Calculated properties

With MACE-MPA-0 (machine-learned potential), we obtain for the Co-Ni-Pt compound Co<sub>3</sub>Ni<sub>3</sub>Pt<sub>2</sub> [Pmmm, No. 47] (periodic 1/1 multilayer) a formation energy per atom of -0.06 eV per atom.